DFT results

Ti₂CoN (Cmcm) by HSE06 → conventional cell volume (Z = 4) 179.1 Å³
Mo2C (I4/mcm) by r2SCAN → volume of the conventional unit cell 140.6 Å³, number of atoms in the cell 12
WB₄ (P6₃/mmc) by TM → cell volume V (Z = 2) 81.63 Å³, volume per atom 8.163 Å³
Ga₅In₃As₈ (P3m1) by r2SCAN → unit-cell volume (16 atoms) 398.0 Å³
Sr₂CoMnO₅ (Ima2) by r2SCAN → volume of the unit cell (Z = 4) 472.3 Å³
BaTiBi₂ (Cmcm) by PBEsol → unit cell volume (16 atoms) 514.7 Å³
dolomite-type BaTi(BO₃)₂ by r2SCAN → unit-cell volume (hexagonal axes, Z = 3) 360.9 Å³, volume per atom 12.03 Å³
ZnTe (P6422) by MACE-MPA-0 (machine-learned potential) → unit cell volume (Z = 3) 159.4 Å³
Hg4Te3Se (P-43m) by PBE → volume of the conventional unit cell 281.8 Å³, number of formula units Z 1
BaMgZr₂O₆ (I4̄2m) by SevenNet-0+D3(BJ) (machine-learned potential) → unit-cell volume (20 atoms) 270.1 Å³
In₂AlP₂As (Cm) by MACE-MPA-0 (machine-learned potential) → volume of the unit cell 303.6 Å³, number of atoms in the cell 12
AlCu (P6₃/mmc) by vdW-DF-cx → conventional cell volume 54.08 Å³, number of formula units Z 2
PbGe₂Si₅ (R3m) by optPBE-vdW → volume of the unit cell (hexagonal axes, Z = 3) 569.5 Å³
PaPtGe (P3m1) by r2SCAN → unit cell volume (Z = 1) 60.45 Å³
TiWAl₆ (C2/m) by PET-OMat-S (machine-learned potential) → unit cell volume 246.5 Å³, number of formula units Z 2
LuAgTe₂ (Cc) by r2SCAN+rVV10 → unit cell volume 443.8 Å³, number of formula units Z 4
Ga₂PBi (I4̄2d) by PBEsol → unit cell volume (Z = 4) 401.6 Å³, volume per atom 25.10 Å³
GaAl₅As₆ (Pmm2) by MACE-MPA-0 (machine-learned potential) → conventional cell volume (12 atoms) 281.2 Å³
BiTaBr₈ (P2/m) by r2SCAN+D3(BJ)-ATM → unit cell volume 324.6 Å³, number of atoms in the cell 10
Zr₆Ta₃Ir₂Rh (Cmmm) by r2SCAN → volume of the unit cell (24 atoms) 455.6 Å³, volume per atom 18.98 Å³
TaOs₃ (Pm3̄m) by r2SCAN → volume of the conventional unit cell 59.58 Å³, number of formula units Z 1
Ag2ZnIn2S5 (Cm) by PET-MAD-S 1.6 (machine-learned potential) → unit cell volume (Z = 2) 469.5 Å³
Li₄Mn₂ZnGeAs₂ (Imm2) by r2SCAN → unit-cell volume 335.6 Å³, number of formula units Z 2
LuSc₃Se₄ (Pm3̄m) by r2SCAN → unit cell volume 167.0 Å³, number of formula units Z 1
CeCuOTe (P4/nmm) by r2SCAN → unit-cell volume (8 atoms) 159.3 Å³
Cu2Al3AsSe4 (P-4m2) by r2SCAN → cell volume 436.8 Å³, number of formula units Z 2, volume per atom 21.84 Å³
Y3Sc2InN6 (P4/mmm) by optB88-vdW → volume of the conventional unit cell 161.0 Å³, number of formula units Z 1
fluorite RuO₂ by r2SCAN → unit cell volume 110.8 Å³, number of atoms in the cell 12, volume per atom 9.232 Å³
KVMoF₆ (Ima2) by r2SCAN+U → unit cell volume (36 atoms) 645.8 Å³
Ti₂NiAl₃ (R3̄m) by HSE06 → cell volume (hexagonal axes) 263.9 Å³, number of atoms in the cell 18
InGa₃As₂Sb₂ (P3m1) by PBE → cell volume V 227.0 Å³, number of formula units Z 1
SnSe (R3m) by HSE06 → conventional cell volume (hexagonal axes) 166.9 Å³, number of atoms in the cell 6